First-principles data

Crystal	Symmetry	Functional	Result
Cs2Th(BO3)2	R-3m	r2SCAN	field gradient Vzz (Cs) 7.67 ×10²¹ V/m²; field gradient's asymmetry (Cs) 0.00; quadrupole coupling size (Cs) 0.636 MHz; highest NQR line (Cs) 0.136 MHz; field gradient Vzz (Th) 12.1 ×10²¹ V/m²; field gradient's asymmetry (Th) 0.00
BaRh2P2	C2/c	r2SCAN	field gradient Vzz (Ba) 3.80 ×10²¹ V/m²; field gradient's asymmetry (Ba) 0.80; quadrupole coupling size (Ba) 21.7 MHz; highest NQR line (Ba) 11.9 MHz; field gradient Vzz (Rh) -3.64 ×10²¹ V/m²; field gradient's asymmetry (Rh) 0.62
Sc5TeSe4	Immm	r2SCAN	field gradient Vzz (Te) -5.56 ×10²¹ V/m²; field gradient's asymmetry (Te) 0.90
Ag2Cr2O7	C2/m	r2SCAN	field gradient Vzz (Ag) 3.91 ×10²¹ V/m²; field gradient's asymmetry (Ag) 0.40; field gradient Vzz (Cr) 3.60 ×10²¹ V/m²; field gradient's asymmetry (Cr) 0.02; quadrupole coupling size (Cr) 13.0 MHz; highest NQR line (Cr) 6.52 MHz
CsAg3Se2	C2/m	r2SCAN+rVV10	field gradient Vzz (Cs) -5.61 ×10²¹ V/m²; field gradient's asymmetry (Cs) 0.08; quadrupole coupling size (Cs) 0.466 MHz; highest NQR line (Cs) 0.100 MHz
HgZnS2	P-4m2	r2SCAN	field gradient Vzz (Zn) 1.77 ×10²¹ V/m²; field gradient's asymmetry (Zn) 0.00; quadrupole coupling size (Zn) 5.22 MHz; highest NQR line (Zn) 1.56 MHz; field gradient Vzz (S) -1.16 ×10²¹ V/m²; field gradient's asymmetry (S) 0.60
FeAlIrO6	P-31c	r2SCAN+U	field gradient Vzz (Fe) -0.21 ×10²¹ V/m²; field gradient's asymmetry (Fe) 0.00; field gradient Vzz (Al) 0.14 ×10²¹ V/m²; field gradient's asymmetry (Al) 0.00; quadrupole coupling size (Al) 0.499 MHz; highest NQR line (Al) 0.150 MHz
La3CuSi2	Pnma	r2SCAN	field gradient Vzz (Cu) 7.81 ×10²¹ V/m²; field gradient's asymmetry (Cu) 0.13; quadrupole coupling size (Cu) 41.5 MHz; highest NQR line (Cu) 20.8 MHz